Ca3 Cu2 Si4 Zn2 (#71) by r2SCAN -> bulk resistivity times mean free path along the axis where the product is largest 30.9 ×10⁻¹⁶ Ω m²
La6P2Te3Se (C2/m) by r²SCAN+rVV10 -> bulk resistivity times mean free path along the axis where the product is largest 46.4 ×10⁻¹⁶ Ω m²
Cu1 Ga2 Sr3 (#62) by r2SCAN -> bulk resistivity times mean free path along the axis where the product is largest 89.0 ×10⁻¹⁶ Ω m²
ScMnGa (P63/mmc) by r2SCAN -> bulk resistivity times mean free path along the axis where the product is largest 30.8 ×10⁻¹⁶ Ω m²
As1 Ca5 Ga2 (#140) by r2SCAN -> bulk resistivity times mean free path along the axis where the product is largest 70.3 ×10⁻¹⁶ Ω m², degree of spin polarization of the current 34 %
Cr3 Ge1 N1 (#63) by r2SCAN -> bulk resistivity times mean free path along the axis where the product is largest 76.0 ×10⁻¹⁶ Ω m²
Hf2Co3CuAl2 (P3m1) by r2SCAN -> bulk resistivity times mean free path along the axis where the product is largest 45.5 ×10⁻¹⁶ Ω m²
Au9 Sr1 Zn3 (#12) by r2SCAN -> bulk resistivity times mean free path along the axis where the product is largest 16.1 ×10⁻¹⁶ Ω m²
Hf3NbGa2 (Cmmm) by r2SCAN -> bulk resistivity times mean free path along the axis where the product is largest 21.3 ×10⁻¹⁶ Ω m²
CaZnGa4 (Cmcm) by r2SCAN -> bulk resistivity times mean free path along the axis where the product is largest 18.8 ×10⁻¹⁶ Ω m²
Au2 La3 Pd3 (#189) by r2SCAN -> bulk resistivity times mean free path along the axis where the product is largest 31.6 ×10⁻¹⁶ Ω m²
Mn3 Nb2 Pd1 (#40) by r2SCAN -> bulk resistivity times mean free path along the axis where the product is largest 41.2 ×10⁻¹⁶ Ω m²